Within r2SCAN, Mn₇PdN₂ (space group P4/mmm) is found to have an electronic density of states near the Fermi level (within about 0.4 eV) of 0.783 states/eV per atom, a spin polarization near E_F of 28.47 % and a maximum local spin moment of 3.477 μB.
Within HSE12s, MgNiSi (space group I4/mmm) is found to have an electronic density of states near the Fermi level (within about 0.4 eV) of 0.305 states/eV per atom.
A neutral germanium monovacancy in MoGeO₄ (space group I4₁md) (24-atom cell) was studied in r2SCAN, where its electronic density of states near the Fermi level (within about 0.4 eV) equals 0.128 states/eV per atom, its spin polarization near E_F equals 79.80 %, its net spin magnetic moment per cell equals 4 μB and its maximum local spin moment equals 1.161 μB.
Within HSEsol, an iodine-on-selenium substitution (site 2 of 4) in Ta₃RuSe₈ (space group Cm) (1 in 16) (remark: doubtful: a reported test of magnetic order or of stability may not show what is said of it) is found to have an electronic density of states near the Fermi level (within about 0.4 eV) of 0.188 states/eV per atom.
Cr₂BiTe₆ (space group P3̄1m) (spins ferromagnetic) was studied in LDA, where its electronic density of states near the Fermi level (within about 0.4 eV) equals 0.556 states/eV per atom, its spin polarization near E_F equals 11.30 % and its maximum local spin moment equals 2.276 μB.
TaNbB₄ (space group P6/mmm) (1 + 1 superlattice) was studied in WC, where its electronic density of states near the Fermi level (within about 0.4 eV) equals 0.328 states/eV per atom.
Lu₂BiO₂ (space group I4/mmm) was studied in PBEsol, where its electronic density of states near the Fermi level (within about 0.4 eV) equals 0.112 states/eV per atom.
FePtCo2Mn8 (space group Pm) was studied in PBEsol (remark: doubtful), where its electronic density of states near the Fermi level (within about 0.4 eV) equals 1.185 states/eV per atom, its spin polarization near E_F equals 8.22 % and its maximum local spin moment equals 1.935 μB.
Within rev-vdW-DF2, HfNbPtS₆ (space group P3m1) is found to have an electronic density of states near the Fermi level (within about 0.4 eV) of 0.257 states/eV per atom.
Within rMS-RPBEl, Rh₅Fe (space group P4/mmm) is found to have an electronic density of states near the Fermi level (within about 0.4 eV) of 1.230 states/eV per atom and a maximum local spin moment of 2.787 μB.
Within r2SCAN, a tungsten-on-titanium substitution in TiNb₂TaC₄ (space group P4/mmm) (12.5% W) is found to have an electronic density of states near the Fermi level (within about 0.4 eV) of 0.326 states/eV per atom.
Within PBEsol, iron (Fe) (space group Fm3̄m) (spins tetrahedral) (remark: doubtful) is found to have an electronic density of states near the Fermi level (within about 0.4 eV) of 1.519 states/eV per atom and a ΔE vs. the FM-start solution of -11.86 meV per Fe atom.